First-principles data

[DFT-r2SCAN] Ba3PdAu3 (space group Imm2, #44): reflectance (450 nm) = 36 %, reflectance (550 nm) = 42 %, reflectance (633 nm) = 42 %, reflectance (650 nm) = 42 %
[DFT-r2SCAN] Mg6CuSi (space group Amm2, #38): reflectance (450 nm) = 77 %, reflectance (550 nm) = 70 %, reflectance (633 nm) = 74 %, reflectance (650 nm) = 75 %
[DFT-r2SCAN] Au3Zn7 (space group C2/m): reflectance (450 nm) = 77 %, reflectance (550 nm) = 79 %, reflectance (633 nm) = 81 %, reflectance (650 nm) = 81 %
[DFT-r2SCAN] BaMg4In8 (space group I4/mmm, #139): reflectance (450 nm) = 78 %, reflectance (550 nm) = 75 %, reflectance (633 nm) = 73 %, reflectance (650 nm) = 73 %
[DFT-r2SCAN] Sr3Cu2Ga7 (space group R-3m): reflectance (450 nm) = 59 %, reflectance (550 nm) = 65 %, reflectance (633 nm) = 66 %, reflectance (650 nm) = 67 %
[DFT-r2SCAN] HfCuAl (space group P-6m2, #187): reflectance (450 nm) = 41 %, reflectance (550 nm) = 46 %, reflectance (633 nm) = 52 %, reflectance (650 nm) = 53 %
[DFT-r2SCAN] CaLaGa (space group P63/mmc, #194): reflectance (450 nm) = 56 %, reflectance (550 nm) = 57 %, reflectance (633 nm) = 55 %, reflectance (650 nm) = 54 %
[DFT-r2SCAN] Pd2CuZn6 (space group P6/mmm): reflectance (450 nm) = 48 %, reflectance (550 nm) = 57 %, reflectance (633 nm) = 71 %, reflectance (650 nm) = 73 %